First-principles data

* GaP: PBE+D3(BJ) average electron effective mass 0.32 mₑ; vs observed: electron mass = 0.25 m_e (n-type, cyclotron mass, B along [100], pulsed-field cyclotron resonance)
* rock-salt PbSe [Fm-3m], +2.4% uniaxial strain along [001]: PBEsol (remark: doubtful: the gap is so narrow that the bands may be inverted) average electron effective mass 0.11 mₑ; vs observed: unstrained PbSe (Fm-3m): electron mass = 0.3 m_e (average weighted mass)
* rhombohedral InGa3Al2P6 [R3, #146], uniaxial [1-100] strain of +1%, laterally clamped: PBEsol average electron effective mass 0.14 mₑ
* orthorhombic GeS [Pnma], sheet, 1 layer: LDA average electron effective mass 0.26 mₑ
* beta-CuI [P63mc, #186]: PBE average electron effective mass 0.15 mₑ; vs observed: CuI (γ, zincblende, F-43m): electron mass = 0.3 m_e
* zinc-blende AlP [F-43m, #216], under 2 GPa: PBEsol average electron effective mass 0.31 mₑ
* layered hexagonal ScN: BLYP average electron effective mass 0.41 mₑ
* cubic perovskite KTaO3: RPBE average electron effective mass 0.41 mₑ; vs observed: electron mass = 0.69 m_e (perovskite)